NiRh4Pt4 (space group I4/mmm) / r²SCAN / ΔE_hull 23 meV/atom / cohesive energy 5.50 eV per atom / density of states at the Fermi energy 1.12 per eV per atom / band value of the electronic specific heat coefficient 23.85 mJ/(mol K²) / mass per unit volume 16.21 g cm⁻³ / formation enthalpy with spin-orbit coupling -0.034 eV per atom
ZrOsP (space group P-62m) / r²SCAN / ΔE_hull 26 meV/atom / cohesive energy 6.74 eV per atom / density of states at the Fermi energy 0.67 per eV per atom / band value of the electronic specific heat coefficient 4.74 mJ/(mol K²) / mass per unit volume 11.27 g cm⁻³ / formation enthalpy with spin-orbit coupling -1.001 eV per atom
rhombohedral Sc4Ir2Ag intermetallic (space group R-3m) / r²SCAN / ΔE_hull 7 meV/atom / cohesive energy 5.52 eV per atom / density of states at the Fermi energy 0.59 per eV per atom / band value of the electronic specific heat coefficient 9.73 mJ/(mol K²) / mass per unit volume 8.24 g cm⁻³ / formation enthalpy with spin-orbit coupling -0.767 eV per atom
TlLa5Te4 (space group I4/m) / r2SCAN+rVV10 / ΔE_hull 0.0 meV/atom / cohesive energy 4.96 eV per atom / density of states at the Fermi energy 0.46 per eV per atom / band value of the electronic specific heat coefficient 10.9 mJ/(mol K²) / mass per unit volume 6.86 g cm⁻³ / formation enthalpy with spin-orbit coupling -1.623 eV per atom